Calculated properties

According to PBE, ThPb (No. 225) has a cell volume V (8 atoms) of 273.0 Å³.

At the r²SCAN+rVV10 level, TlRe3Te4Cl2 (P-1) shows a cell volume V of 525.6 Å³, a number of atoms in the cell of 20 and a volume per atom of 26.28 Å³.